DFT results

- BaLi₂S₂ (No. 139): r2SCANh volume of the conventional unit cell 202.7 Å³, number of formula units Z 2, volume per atom 20.27 Å³
- BrCsI₂Pb (No. 62): DFT (PBEsol) volume of the conventional unit cell 877.6 Å³, number of formula units Z 4
- Co₃F₁₂K₄ (No. 12): r2SCAN+U volume of the conventional unit cell 518.3 Å³, number of atoms in the cell 38, volume per atom 13.64 Å³
- ReMoS4 (Amm2): HSE06+D3(BJ) volume of the conventional unit cell (12 atoms) 201.2 Å³
- O₃RbTa (No. 221): DFT-LDA volume of the conventional unit cell (Z = 1) 63.37 Å³
- YAlO3 (R-3c): DFT (PBEsol) volume of the conventional unit cell (hexagonal axes) 301.4 Å³, number of formula units Z 6, volume per atom 10.05 Å³
- SnO2 (Fd-3m): DFT (PBE) volume of the conventional unit cell 708.6 Å³, number of atoms in the cell 24, volume per atom 29.53 Å³
- H₆InMnV (No. 149): DFT (PBEsol) volume of the conventional unit cell 89.13 Å³, number of formula units Z 1
- CaCdSn2 (Amm2): DFT (PBE) volume of the conventional unit cell 234.6 Å³, number of atoms in the cell 8
- AlGa₂Pt₃Zr₃ (No. 38): DFT (PBEsol) volume of the conventional unit cell (18 atoms) 311.1 Å³
- AgCdCuGeS₂Te₂ (No. 1): r2SCAN meta-GGA volume of the conventional unit cell 203.5 Å³, number of atoms in the cell 8
- Zn3Al2 (R-3m): r2SCAN meta-GGA volume of the conventional unit cell (hexagonal axes, 15 atoms) 225.8 Å³, volume per atom 15.05 Å³
- AgCl₆Fr₂ (No. 225): PET-MAD-S 1.6 (machine-learned potential) volume of the conventional unit cell 1085 Å³, number of atoms in the cell 36
- Cd₂Te₃Zn (No. 156): Stillinger-Weber (force field) volume of the conventional unit cell (Z = 1) 191.7 Å³
- Br₆PbTi (No. 148): r2SCAN+rVV10 volume of the conventional unit cell (hexagonal axes) 724.3 Å³, number of atoms in the cell 24
- HgY (No. 221): PET-OMAD-S (machine-learned potential) volume of the conventional unit cell (Z = 1) 49.18 Å³
- C₃Ge₂Si₅ (No. 156): rev-vdW-DF2 volume of the conventional unit cell (Z = 1) 142.2 Å³
- Pb2ZnO3 (Immm): DFT (PBEsol) volume of the conventional unit cell (12 atoms) 183.0 Å³
- AlGa₄P₅ (No. 44): PET-MAD-S 1.6 (machine-learned potential) volume of the conventional unit cell 405.8 Å³, number of atoms in the cell 20
- Cd₃S₂Te₄Zn₃ (No. 8): DFT (PBEsol) volume of the conventional unit cell (24 atoms) 665.0 Å³
- tausonite (O₃SrTi): DFT (PBEsol) volume of the conventional unit cell (Z = 1) 59.27 Å³
- MoN (No. 109): r2SCAN meta-GGA volume of the conventional unit cell (Z = 4) 80.40 Å³
- BaO₁₂Sn₄Sr₃ (No. 123): rigid-ion Morse (force field) volume of the conventional unit cell 272.2 Å³, number of formula units Z 1
- Rb4La3USe8 (R-3m): r2SCAN+rVV10 volume of the conventional unit cell (hexagonal axes) 1596 Å³, number of formula units Z 3